| compound | space group | system | method | remark | result |
|---|---|---|---|---|---|
| MnW(PO4)2 | P21/m | - | r²SCAN+U | - | theoretical band gap 2.0 eV |
| Sr₂CdAs₂ | Cmc2₁ | - | r²SCAN+SOC | The undoped crystal's own electrons and holes change the coefficient by 10 μV/K or more up to 10¹⁸ per cm³ at 900 K, and the second set's often at heavier doping and lower temperature too. Those values hang on the gap, and on giving electrons and holes the same relaxation time. r2SCAN usually makes a gap too narrow. HSE06 gives these bands a gap of 1.19 eV | undoped Seebeck coefficient (600 K) -481 μV/K; undoped Seebeck coefficient (900 K) -341 μV/K |
| Ta₂Nb₃Bi | Amm2 | - | SevenNet-l3i5 (machine-learned potential) | doubtful: it relaxed to a cell whose proportions differ from the given one's by over 8% | energy of formation 0.2 eV/atom |
| KTl2F7 | Cmmm | - | r2SCAN | - | nearest neighbours (Tl–F) 2.17 Å; nearest neighbours (K–F) 2.96 Å |
| YHfPt | Pnma | - | r2SCAN | - | energy of formation -1.0 eV/atom |
| Ba₂Nb₅O₉ | P4/mmm | - | PBEsol+DMFT | - | largest lasting moment of a d shell in the paramagnet 0.151 μB; largest instantaneous moment of a d shell 1.551 μB |
| Mg2Pt3O8 | C2/m | interstitial H | r²SCAN with HSE06 band edges | - | zero phonon line (hole capture at charge 0) 2.01 eV |
| YMnFeP₂ | I-4m2 | - | r2SCAN | - | resistivity times mean free path along worst axis 41.2 ×10⁻¹⁶ Ω m² |
| YbFeTeO₆ | P-31c | - | r²SCAN+U | - | energy above hull 2 meV/atom; density 6.86 g/cm³; formation energy with spin-orbit coupling -2.067 eV/atom |
| non-crystalline SiN:H (65 at.% Si, 16 at.% N and 19 at.% H, 2.004 g/cm3) | - | - | r²SCAN+rVV10 | a learned potential made the glass | electronic dielectric constant 10.1; static dielectric constant 12.1 |
| LiYb₄AuO₈ | Cmmm | - | HSE06 | - | theoretical least direct gap 3.84 eV |
| Ba₃W₂O₉ | R-3c | 300 K | r2SCAN | - | median free path (heat carriers) 7.3 nm; median speed (heat carriers) 2.2 km/s; median lifetime (heat carriers) 3.4 ps |